## BN [F4̄3m, no. 216], S_N defect
HSE06 results
net spin moment (charge +1): 0 μB

## copper rhenium fluoride CuReF₆ [Cc, no. 9]
r2SCAN results
mean electron mass: 20.00 electron masses